First-principles data

Formula  Symmetry  System  Functional  Result
RbLuS2  P63/mmc  on the lattice of RbScS2  HSE  lowest zone-center optical phonon frequency (negative if imaginary) 40.91 cm⁻¹
lonsdaleite (carbon)  -  -  GFN1-xTB (tight binding)  lowest zone-center optical phonon frequency (negative if imaginary) 522.2 cm⁻¹
Sr3PCl3  Pm-3m  -  BEEF-vdW  lowest zone-center optical phonon frequency (negative if imaginary) 62.03 cm⁻¹
La2Ge2Se  R-3m  +2.25% shear strain between [0001] and [11-20]  PET-OMat-S (machine-learned potential)  lowest zone-center optical phonon frequency (negative if imaginary) 82.66 cm⁻¹
BaWF₆  P312, No. 149  -  PET-MAD-S 1.6 (machine-learned potential)  lowest zone-center optical phonon frequency (negative if imaginary) -29.13 cm⁻¹
Au3In  Pmmn  -  r²SCAN  lowest zone-center optical phonon frequency (negative if imaginary) 40.47 cm⁻¹
GeSi11  Pmm2  -  GFN1-xTB (tight binding)  lowest zone-center optical phonon frequency (negative if imaginary) 79.14 cm⁻¹
Sc₆InN₇  Immm, No. 71  -  r²SCAN  lowest zone-center optical phonon frequency (negative if imaginary) 107.9 cm⁻¹
Hg4CdSeTe4  R3m  +3.6% shear strain between [11-20] and [0001]  Stillinger-Weber (force field)  lowest zone-center optical phonon frequency (negative if imaginary) 23.14 cm⁻¹
AsAt₃  R-3, No. 148  -  rVV10  lowest zone-center optical phonon frequency (negative if imaginary) 31.63 cm⁻¹
hexagonal Gd2O3  P-3m1  +1.12% shear strain between [1-100] and [0001]  r²SCAN  lowest zone-center optical phonon frequency (negative if imaginary) 103.6 cm⁻¹
LaBiO₄  I4₁/a, No. 88  -  r²SCAN+D3(BJ)  lowest zone-center optical phonon frequency (negative if imaginary) 58.37 cm⁻¹; ⟨ε∞⟩ 5.033; polarization-averaged long-wavelength refractive index 2.243
BaZnGa₃  I-4m2, No. 119  -  GGA-PBEsol  lowest zone-center optical phonon frequency (negative if imaginary) 59.11 cm⁻¹; phonon-limited basal-plane resistivity at 300 K 20.63 μΩ cm; 300 K lattice-scattering resistivity along c 25.63 μΩ cm; e-ph coupling constant 0.484; electron MFP at 300 K 7.497 nm
Cd₂CuInS₄  I-42m, No. 121  -  PET-MAD-S 1.6 (machine-learned potential)  lowest zone-center optical phonon frequency (negative if imaginary) 59.94 cm⁻¹; direction-averaged lattice contribution to the thermal conductivity at 300 K 7.004 W m⁻¹ K⁻¹; lattice thermal conductivity κ⊥ (normal to c) at 300 K 6.896 W m⁻¹ K⁻¹; κL along the c axis at 300 K 7.220 W m⁻¹ K⁻¹; average lattice thermal conductivity of the isotopically pure crystal at 300 K 7.111 W m⁻¹ K⁻¹
L12 Pt₃Sn  -  (001)-plane biaxial strain: +1%  HSE  lowest zone-center optical phonon frequency (negative if imaginary) 87.08 cm⁻¹
MgTi₅  P-6m2, No. 187  at 15 GPa  r²SCAN  lowest zone-center optical phonon frequency (negative if imaginary) 42.23 cm⁻¹
ZnCdO₂  P4/mmm, No. 123  -  vdW-DF2  lowest zone-center optical phonon frequency (negative if imaginary) -139.6 cm⁻¹
delta′-niobium nitride  P6₃/mmc, No. 194  -1.5% uniaxial deformation along [1-100]  HISS  lowest zone-center optical phonon frequency (negative if imaginary) 186.6 cm⁻¹
SnGe₅Si₂  Cmm2, No. 35  -  GFN1-xTB (tight binding)  lowest zone-center optical phonon frequency (negative if imaginary) 48.28 cm⁻¹
BiGaF₆  R-3, No. 148  (11-20)-plane biaxial strain: -0.5%  PET-OMAD-S (machine-learned potential)  lowest zone-center optical phonon frequency (negative if imaginary) 97.75 cm⁻¹
TiTaGe  I4/mmm, No. 139  -  PET-OMat-S (machine-learned potential)  lowest zone-center optical phonon frequency (negative if imaginary) 99.96 cm⁻¹
CoCu₅  P4/mmm, No. 123  +1.5% uniaxial deformation along [001]  MEAM (force field)  lowest zone-center optical phonon frequency (negative if imaginary) 78.49 cm⁻¹
Al5P2As3  I-4m2  at 6 GPa  GGA-PBEsol  lowest zone-center optical phonon frequency (negative if imaginary) 69.58 cm⁻¹; ⟨ε∞⟩ 8.814; polarization-averaged long-wavelength refractive index 2.969
FeRh₂In  P4/mmm, No. 123  -  r²SCAN  lowest zone-center optical phonon frequency (negative if imaginary) 133.3 cm⁻¹